{"compound": "V₂CAs MAX phase", "method": "PET-OMAD-S (machine-learned potential)", "unit cell volume (8 atoms) [Å³]": 92.19}
{"compound": "Cu2InGaO4", "space_group": "P2/m", "method": "vdW-DF-C09", "unit cell volume [Å³]": 99.51, "number of formula units Z": 1, "volume per atom [Å³]": 12.44}
{"compound": "zinc-blende GaP", "space_group": "#216", "method": "PBEsol+D3(BJ)", "unit cell volume (8 atoms) [Å³]": 156.4}
{"compound": "Cs₄Sn₃PbI₁₂", "space_group": "#87", "method": "PET-MAD-S 1.6 (machine-learned potential)", "unit cell volume [Å³]": 1916, "number of atoms in the cell": 40}